{"compound": "orthorhombic lanthanum titanium gold oxide La2TiAu4O2", "space_group": "Cmcm, orthorhombic", "method": "r2SCAN meta-GGA", "volume [Å³ per atom]": 19.2}